DFT results

[HSE06 hybrid DFT] CN2OSc4 (I4/mmm, tetragonal): computed min. direct gap = 0.21 eV, computed fundamental gap including spin–orbit effects = 0.21 eV, computed direct band gap with SOC = 0.21 eV
[r²SCAN+U] ZnCrPuO6 (P-31c): minimum chromium–oxygen bond distance d_min = 1.96 Å, minimum plutonium–oxygen bond distance d_min = 2.02 Å, minimum zinc–oxygen bond distance d_min = 2.13 Å
[r²SCAN+rVV10] GeLi2Te3 (Cmc21, orthorhombic): computed bandgap = 1.01 eV
[r2SCAN meta-GGA] Ge2LaLi (Pnma, orthorhombic): electrical resistivity along the a axis at room temperature = 120 micro-ohm cm, 300 K resistivity in the b direction = 48 micro-ohm cm, electrical resistivity along the c axis at room temperature = 150 micro-ohm cm
[r2SCAN meta-GGA] LiAcOBr2 (P4/nmm): bromine 4p occupation number per atom = 5.5, occupied Br 4p band centre relative to the VBM = -1.36 eV
[r²SCAN with HSE06 band edges] AsB2P (P-4m2, tetragonal), As_B: number of unpaired spins in charge state +2 = 0.00, number of unpaired spins in charge state +1 = 1, number of unpaired spins in charge state 0 = 0.00
[r2SCAN meta-GGA] HfTaRe (P4/nmm): bulk elastic modulus = 195 GPa
[r2SCAN meta-GGA] Ba4O6Pd (R-3c, rhombohedral): barium 5p occupation number per atom = 5.8, occupied Ba 5p band centre relative to the VBM = -11.29 eV, palladium 4d occupation number per atom = 8.0, occupied Pd 4d band centre relative to the VBM = -3.71 eV, oxygen 2p occupation number per atom = 5.2, occupied O 2p band centre relative to the VBM = -1.92 eV
[r2SCAN meta-GGA] CHo2N6Si4 (P21/c, monoclinic): B/G = 1.65, P-wave velocity VP = 7.44 km s⁻¹, speed of sound (transverse waves) = 4.30 km s⁻¹, mean sound speed = 4.78 km s⁻¹, Debye temperature = 629 K, minimal lattice thermal conductivity (k_min) = 1.7 W/(m K)
[DFT (PBEsol)] Ga4BN2P3 (R3m): formation enthalpy = 0.07 eV atom⁻¹
[r2SCAN meta-GGA] CaO5V2 (Pmmn, orthorhombic), Ca 2p core level, reference: calcium, in space group 225: core-level binding energy referenced to the VBM = 346.31 eV, core-level shift (CLS) = 0.11 eV, ΔBE (initial-state contribution) = -2.39 eV, final-state contribution to the CLS = 2.50 eV
[r2SCAN meta-GGA] PrPtSi (I41md, tetragonal): ε″ (interband, 3 eV) = 8.0, ε″ (interband, 5 eV) = 9.1
[r2SCAN meta-GGA] Cu3Zn4 (P63/m): ε″ (interband, 0.5 eV) = 97, ε″ (interband, 0.75 eV) = 26, ε″ (interband, 1 eV) = 16, ε″ (interband, 1.25 eV) = 8.4, ε″ (interband, 1.5 eV) = 6.4, ε″ (interband, 2 eV) = 4.2
[r2SCAN meta-GGA] GeInS5Ta (P-1, triclinic), (102)-oriented surface, outermost layer GeS2, subsurface S, from the bulk band edges: conduction band minimum below the vacuum level = 5.60 eV
[r²SCAN+rVV10 shifted to the HSE06 gap] C24H26N4Ni2O16 (P-1): refractive index at 589 nm for light polarized at 51° to a = 1.57, refractive index at 589 nm nearly normal to the ab plane = 1.85, 589 nm refractive index along an indicatrix axis inclined at 32° to b = 1.94
[r2SCAN meta-GGA] O5Ta2 (Pnma, orthorhombic): calculated density = 8.67 g/cm^3, energy relative to competing phases = 6 meV/atom, cohesive energy per atom = 7.39 eV atom⁻¹ [expt.: O5Ta2 (rhombic): cohesive energy 7.1745 eV per atom (0 K); O5Ta2 (α, tetragonal): density 8.53 g/cm³ (X-ray)]